Simulation summary

| formula | symmetry | case | functional | result |
|---|---|---|---|---|
| In(SeO4)F | C2/m | - | r2SCAN | electron effective mass 0.48 mₑ |
| Hf₂Ru₅B₄ | Pbam, No. 55 | - | r2SCAN | calculated fundamental gap including spin–orbit effects 0.00 eV |
| HfTaInAl | P4mm, No. 99 | - | HSE06 | calculated band gap Eg 0.00 eV |
| technetium pentoxide | C2/c, No. 15 | - | HSE06 | largest magnitude of the magnetisation integrated over one Tc-centred atomic sphere 0.81 Bohr magnetons; largest magnitude of the magnetisation integrated over one O-centred atomic sphere 0.11 Bohr magnetons |
| LaWGe3 | P63/mmc | - | r2SCAN | abs. cross section per particle volume (small sphere in water, 400–700 nm) 8.4 μm²/μm³; abs. cross section per particle volume (small sphere in water, 700–1350 nm) 5.1 μm²/μm³ |
| ScPd₃Ga₂ | P-3m1, No. 164 | - | r2SCAN | average Sc Bader charge 1.63 e; average Pd Bader charge -0.79 e; average Ga Bader charge 0.37 e |
| Ga₃AlSbN₃ | Pm, No. 6 | - | HSE06 | formation enthalpy -0.30 eV/atom |
| Sr₂ZnBiAs | P2₁/m, No. 11 | - | r2SCAN shifted to the HSE06 gap + SOC | refractive index along the b axis at 589 nm 3.26; refractive index at 589 nm at 31° to the c axis 3.40; refractive index at 589 nm for light polarized at 15° to a 4.05 |
| TaMn₂B₄ | Immm, No. 71 | - | r2SCAN | net magnetic moment μ 0.66 μB per atom |
| Lu₅Re₂O₁₂ | C2/m, No. 12 | - | HSE06 | calculated band gap Eg 0.59 eV |
| Ba2GeTe2Se2 | P21/m | La on Ba's site, site 2e at 0.22 0.25 0.05, in the growth that favours it most | r2SCAN+rVV10 with HSE06 band edges | E_form (EF at midgap) 0.40 eV |
| MgCdTeS | Pm | +1.8% shear strain between [001] and [010] | LDA | calculated band gap Eg 0.81 eV |
| Ca₃BCNCl₂ | Pnma, No. 62 | - | r2SCAN | electron effective mass 0.70 mₑ |
| Zr₆PtIn₂ | P-62m, No. 189 | - | r2SCAN | density of states at the Fermi level 0.87 per eV per atom |
| Pd₉AuBi₂ | P4/mmm, No. 123 | - | r2SCAN | bulk elastic modulus 152 GPa |
| ScMoO4 | Pbcn | - | r2SCAN+U | Δa/a0 in percent at a ΔV/V0 of 1% 0.38; axial strain εb (%) at a volume strain of 1% 0.38; percentage lattice strain Δc/c at 1% volume dilatation 0.24 |